Calculated properties

With r2SCAN, we obtain for Au3AgCsRbP2 (Cm, no. 8) a mean distance from Au to its 2 nearest neighbours of 2.338 Å and a mean distance from Ag to its 2 nearest neighbours of 2.383 Å.